{"formula": "Sc3Rh2Hg3", "sg": "P-62m", "case": "(11-21) surface", "xc": "the study of adsorption in HSE06+D4 (starting from r2SCAN's structures)", "remark": "on one of two sides that nearly tie", "HSE06+D4 adsorption energy of oxygen [eV]": -1.83}
{"formula": "defect chalcopyrite ZnGa2Te4", "sg": "I-4", "case": "(110) surface", "xc": "the study of adsorption in HSE06+D4 (starting from r2SCAN+rVV10's structures)", "HSE06+D4 adsorption energy of oxygen [eV]": 1.17, "HSE06+D4 adsorption energy of sulfur [eV]": 0.24, "oxygen adsorption energy minus sulfur adsorption energy using HSE06 with the D4 dispersion correction [eV]": 0.93}